formula & symmetry & functional & result \\
\hline
film of MgMoN$_{2}$(10-12) [P6$_{3}$/mmc] on BaTiO$_{3}$(100) [P4mm] & - & r²SCAN+rVV10 with HSE06 band edges & ΔE$_{v}$ (MgMoN$_{2}$ relative to BaTiO$_{3}$) 3.04 eV; ΔE$_{c}$ (MgMoN$_{2}$ relative to BaTiO$_{3}$) 1.03 eV \\
SrNi$_{2}$Rh$_{3}$ & P6/mmm, #191 & r²SCAN & calculated band-gap energy 0.00 eV \\
Sc$_{3}$Au$_{4}$Zn$_{2}$In$_{2}$ & P-3m1, #164 & r²SCAN & imaginary part of the dielectric constant due to interband transitions at 3 eV 10; imaginary part of the dielectric constant due to interband transitions at 5 eV 7.9 \\
Ca$_{3}$Zn$_{2}$Sn$_{3}$ & Cmcm, #63 & r²SCAN & ΔE$_{f}$ -0.59 eV per atom \\